[r²SCAN] ScRhPdGa intermetallic [I-4m2, tetragonal]: energy above the hull (EAH) = 30 meV atom⁻¹, crystal binding energy relative to isolated atoms = 5.03 eV/atom, density of states at the Fermi energy = 0.29 per eV per atom, unrenormalised electronic heat capacity coefficient = 2.76 mJ/(mol K²), mass density = 8.79 g/cm^3
[r²SCAN] La4AlSi (lanthanum aluminum silicide) [R3m, rhombohedral]: energy above the hull (EAH) = 83 meV atom⁻¹, crystal binding energy relative to isolated atoms = 4.38 eV/atom, density of states at the Fermi energy = 0.86 per eV per atom, unrenormalised electronic heat capacity coefficient = 12.18 mJ/(mol K²), mass density = 5.43 g/cm^3
[r²SCAN] Sn2La6CN [Fm-3m, cubic]: energy above the hull (EAH) = 0.0 meV atom⁻¹, crystal binding energy relative to isolated atoms = 5.13 eV/atom, density of states at the Fermi energy = 0.56 per eV per atom, unrenormalised electronic heat capacity coefficient = 13.3 mJ/(mol K²), mass density = 6.61 g/cm^3, ΔHf (incl. SOC) = -0.884 eV/atom
[r²SCAN] Hf2NiZn [P4/mmm]: energy above the hull (EAH) = 90 meV atom⁻¹, crystal binding energy relative to isolated atoms = 5.00 eV/atom, density of states at the Fermi energy = 0.68 per eV per atom, unrenormalised electronic heat capacity coefficient = 6.44 mJ/(mol K²), mass density = 11.92 g/cm^3, ΔHf (incl. SOC) = -0.286 eV/atom
[r²SCAN] TmFe2Ge2 (thulium iron germanide) [I4/mmm, tetragonal]: energy above the hull (EAH) = 0.0 meV atom⁻¹, density of states at the Fermi energy = 0.31 per eV per atom, unrenormalised electronic heat capacity coefficient = 3.70 mJ/(mol K²), mass density = 8.68 g/cm^3, total magnetic moment without the 4f contribution = 5.26 μB per formula unit
[r²SCAN] LaPd6In6 intermetallic [Immm, orthorhombic]: energy above the hull (EAH) = 54 meV atom⁻¹, crystal binding energy relative to isolated atoms = 3.92 eV/atom, density of states at the Fermi energy = 0.59 per eV per atom, unrenormalised electronic heat capacity coefficient = 18.2 mJ/(mol K²), mass density = 9.66 g/cm^3
[r²SCAN] CoHf3S6 (cobalt hafnium sulfide) [R-3, rhombohedral]: energy above the hull (EAH) = 57 meV atom⁻¹, crystal binding energy relative to isolated atoms = 5.72 eV/atom, density of states at the Fermi energy = 0.31 per eV per atom, unrenormalised electronic heat capacity coefficient = 7.3 mJ/(mol K²), mass density = 6.73 g/cm^3, ΔHf (incl. SOC) = -1.564 eV/atom
[r²SCAN] Ti3InO (titanium indium oxide) [Imma, orthorhombic]: energy above the hull (EAH) = 35 meV atom⁻¹, crystal binding energy relative to isolated atoms = 5.12 eV/atom, density of states at the Fermi energy = 0.39 per eV per atom, unrenormalised electronic heat capacity coefficient = 4.55 mJ/(mol K²), mass density = 6.09 g/cm^3
[r²SCAN] Ca5Ag2Ge [I4/mcm]: energy above the hull (EAH) = 48 meV atom⁻¹, crystal binding energy relative to isolated atoms = 2.89 eV/atom, density of states at the Fermi energy = 0.40 per eV per atom, unrenormalised electronic heat capacity coefficient = 7.52 mJ/(mol K²), mass density = 3.55 g/cm^3
[r²SCAN+U+rVV10] TlMn3I8 (thallium manganese iodide) [R-3m, rhombohedral]: energy above the hull (EAH) = 40 meV atom⁻¹, density of states at the Fermi energy = 0.23 per eV per atom, unrenormalised electronic heat capacity coefficient = 6.5 mJ/(mol K²), mass density = 5.32 g/cm^3, ΔHf (incl. SOC) = -0.700 eV/atom
[r²SCAN] Hf2FeGe [P21/m]: energy above the hull (EAH) = 140 meV atom⁻¹, crystal binding energy relative to isolated atoms = 5.75 eV/atom, density of states at the Fermi energy = 0.45 per eV per atom, unrenormalised electronic heat capacity coefficient = 4.28 mJ/(mol K²), mass density = 11.52 g/cm^3, ΔHf (incl. SOC) = -0.433 eV/atom
[r²SCAN] Ba3PaO6 (barium protactinium oxide) [R-3, rhombohedral]: energy above the hull (EAH) = 74 meV atom⁻¹, crystal binding energy relative to isolated atoms = 6.08 eV/atom, density of states at the Fermi energy = 0.44 per eV per atom, unrenormalised electronic heat capacity coefficient = 10.5 mJ/(mol K²), mass density = 5.95 g/cm^3, ΔHf (incl. SOC) = -3.167 eV/atom
[r²SCAN] CuAu3Al2 intermetallic [Imma, orthorhombic]: energy above the hull (EAH) = 57 meV atom⁻¹, crystal binding energy relative to isolated atoms = 3.82 eV/atom, density of states at the Fermi energy = 0.23 per eV per atom, unrenormalised electronic heat capacity coefficient = 3.24 mJ/(mol K²), mass density = 12.7 g/cm^3, ΔHf (incl. SOC) = -0.281 eV/atom
[r²SCAN] Y2Rh3Ir intermetallic [R-3m, rhombohedral]: energy above the hull (EAH) = 0.0 meV atom⁻¹, crystal binding energy relative to isolated atoms = 6.08 eV/atom, density of states at the Fermi energy = 0.47 per eV per atom, unrenormalised electronic heat capacity coefficient = 6.66 mJ/(mol K²), mass density = 10.66 g/cm^3, ΔHf (incl. SOC) = -0.804 eV/atom
[r²SCAN] ZnCuSr2O2Se2 [P3m1, trigonal]: energy above the hull (EAH) = 53 meV atom⁻¹, crystal binding energy relative to isolated atoms = 4.24 eV/atom, density of states at the Fermi energy = 0.32 per eV per atom, unrenormalised electronic heat capacity coefficient = 6.08 mJ/(mol K²), mass density = 5.07 g/cm^3
[r²SCAN] Ho4Rh7Ge6 (holmium rhodium germanide) [Im-3m, cubic]: energy above the hull (EAH) = 0.0 meV atom⁻¹, density of states at the Fermi energy = 0.50 per eV per atom, unrenormalised electronic heat capacity coefficient = 20.1 mJ/(mol K²), mass density = 10.48 g/cm^3
[r²SCAN] Pd8ZnP2 (palladium zinc phosphide) [C2/m, monoclinic]: energy above the hull (EAH) = 29 meV atom⁻¹, crystal binding energy relative to isolated atoms = 4.21 eV/atom, density of states at the Fermi energy = 0.32 per eV per atom, unrenormalised electronic heat capacity coefficient = 8.4 mJ/(mol K²), mass density = 10.02 g/cm^3
[r²SCAN] BaAu4Ge2 (barium gold germanide) [C2/m, monoclinic]: energy above the hull (EAH) = 63 meV atom⁻¹, crystal binding energy relative to isolated atoms = 3.72 eV/atom, density of states at the Fermi energy = 0.22 per eV per atom, unrenormalised electronic heat capacity coefficient = 3.64 mJ/(mol K²), mass density = 11.22 g/cm^3, ΔHf (incl. SOC) = -0.355 eV/atom
[r²SCAN] ZrNb5 intermetallic [Cmmm, orthorhombic]: energy above the hull (EAH) = 59 meV atom⁻¹, crystal binding energy relative to isolated atoms = 6.25 eV/atom, density of states at the Fermi energy = 1.51 per eV per atom, unrenormalised electronic heat capacity coefficient = 21.42 mJ/(mol K²), mass density = 8.18 g/cm^3
[r²SCAN] LaCo2Sb2 (lanthanum cobalt antimonide) [I4/mmm, tetragonal]: energy above the hull (EAH) = 160 meV atom⁻¹, crystal binding energy relative to isolated atoms = 4.19 eV/atom, density of states at the Fermi energy = 0.42 per eV per atom, unrenormalised electronic heat capacity coefficient = 4.90 mJ/(mol K²), mass density = 8.08 g/cm^3, ΔHf (incl. SOC) = -0.490 eV/atom
[r²SCAN] Ca2Rh5Ga2Ge (calcium rhodium gallium germanide) [P4/mbm, tetragonal]: energy above the hull (EAH) = 63 meV atom⁻¹, crystal binding energy relative to isolated atoms = 4.74 eV/atom, density of states at the Fermi energy = 0.24 per eV per atom, unrenormalised electronic heat capacity coefficient = 5.8 mJ/(mol K²), mass density = 8.24 g/cm^3
[r²SCAN] Zn3Ga intermetallic [P21/m, monoclinic]: energy above the hull (EAH) = 53 meV atom⁻¹, crystal binding energy relative to isolated atoms = 1.76 eV/atom, density of states at the Fermi energy = 0.24 per eV per atom, unrenormalised electronic heat capacity coefficient = 2.28 mJ/(mol K²), mass density = 7.07 g/cm^3
[r²SCAN] La2RhPt3As4 (lanthanum rhodium platinum arsenide) [P-4m2, tetragonal]: energy above the hull (EAH) = 79 meV atom⁻¹, crystal binding energy relative to isolated atoms = 5.21 eV/atom, density of states at the Fermi energy = 0.37 per eV per atom, unrenormalised electronic heat capacity coefficient = 8.7 mJ/(mol K²), mass density = 10.77 g/cm^3, ΔHf (incl. SOC) = -1.011 eV/atom
[r²SCAN] Sc3Zn2Ga intermetallic [P-3m1, trigonal]: energy above the hull (EAH) = 0.0 meV atom⁻¹, crystal binding energy relative to isolated atoms = 3.49 eV/atom, density of states at the Fermi energy = 0.74 per eV per atom, unrenormalised electronic heat capacity coefficient = 10.38 mJ/(mol K²), mass density = 5.01 g/cm^3
[r²SCAN+U+rVV10] Rb3LiV2Cl9 [C2/m]: energy above the hull (EAH) = 28 meV atom⁻¹, density of states at the Fermi energy = 0.26 per eV per atom, unrenormalised electronic heat capacity coefficient = 9.2 mJ/(mol K²), mass density = 3.15 g/cm^3
[r²SCAN] Sr2LaPd4Sn3 intermetallic [P-4m2, tetragonal]: energy above the hull (EAH) = 55 meV atom⁻¹, crystal binding energy relative to isolated atoms = 4.16 eV/atom, density of states at the Fermi energy = 0.49 per eV per atom, unrenormalised electronic heat capacity coefficient = 11.5 mJ/(mol K²), mass density = 7.31 g/cm^3, ΔHf (incl. SOC) = -0.786 eV/atom
[r²SCAN] Cu4PtO5 (copper platinum oxide) [P2/m, monoclinic]: energy above the hull (EAH) = 12 meV atom⁻¹, crystal binding energy relative to isolated atoms = 4.27 eV/atom, density of states at the Fermi energy = 0.28 per eV per atom, unrenormalised electronic heat capacity coefficient = 6.7 mJ/(mol K²), mass density = 7.85 g/cm^3, ΔHf (incl. SOC) = -0.720 eV/atom
[r²SCAN] Pd5Au4Zn intermetallic [P4/mmm, tetragonal]: energy above the hull (EAH) = 9 meV atom⁻¹, crystal binding energy relative to isolated atoms = 3.78 eV/atom, density of states at the Fermi energy = 0.40 per eV per atom, unrenormalised electronic heat capacity coefficient = 9.4 mJ/(mol K²), mass density = 14.63 g/cm^3, ΔHf (incl. SOC) = -0.224 eV/atom
[r²SCAN] IrPd4Al5 [P4/mmm]: energy above the hull (EAH) = 34 meV atom⁻¹, crystal binding energy relative to isolated atoms = 5.06 eV/atom, density of states at the Fermi energy = 0.27 per eV per atom, unrenormalised electronic heat capacity coefficient = 6.4 mJ/(mol K²), mass density = 8.91 g/cm^3, ΔHf (incl. SOC) = -0.905 eV/atom
[r²SCAN] LaAuZn2 [F-43m]: energy above the hull (EAH) = 168 meV atom⁻¹, crystal binding energy relative to isolated atoms = 3.00 eV/atom, density of states at the Fermi energy = 0.43 per eV per atom, unrenormalised electronic heat capacity coefficient = 4.08 mJ/(mol K²), mass density = 9.20 g/cm^3, ΔHf (incl. SOC) = -0.432 eV/atom
[r²SCAN] Ti3PtN (titanium platinum nitride) [Cmcm, orthorhombic]: energy above the hull (EAH) = 39 meV atom⁻¹, crystal binding energy relative to isolated atoms = 6.22 eV/atom, density of states at the Fermi energy = 0.65 per eV per atom, unrenormalised electronic heat capacity coefficient = 7.70 mJ/(mol K²), mass density = 8.57 g/cm^3, ΔHf (incl. SOC) = -1.320 eV/atom
[r²SCAN] BiNbSe (bismuth niobium selenide) [C2/m, monoclinic]: energy above the hull (EAH) = 81 meV atom⁻¹, crystal binding energy relative to isolated atoms = 4.28 eV/atom, density of states at the Fermi energy = 0.35 per eV per atom, unrenormalised electronic heat capacity coefficient = 2.46 mJ/(mol K²), mass density = 8.76 g/cm^3, ΔHf (incl. SOC) = -0.525 eV/atom